According to DFT (r2SCAN), cubic RhTeS (space group P2_13, #198) has a formation energy from the elements of -0.42 eV atom⁻¹.

According to DFT (r2SCAN), amorphous Si72H28 at 2.238 g/cm³ (remark: a learned potential made the glass) has a static dielectric constant ε0 of 14.243.

At the r2SCAN+SOC level, holes in tetragonal Ca4AsNSe (space group I4mm, #107) shows a S (300 K, doping 1e+18 cm⁻³) of 456 μV K⁻¹, a S (300 K, doping 1e+19 cm⁻³) of 268 μV K⁻¹, a S (300 K, doping 1e+20 cm⁻³) of 121 μV K⁻¹ and a S (300 K, doping 1e+21 cm⁻³) of 39 μV K⁻¹.

At the r2SCAN shifted to the HSE06 gap level, RaHfTeO6 (space group P-31c) shows a refractive index n (λ → ∞) of 1.81, an electronic contribution to the dielectric constant of 3.28, a n at 589 nm of 1.84, a long-wavelength birefringence of 0.054, a Δn at 589 nm of 0.059 and a constringence of 44.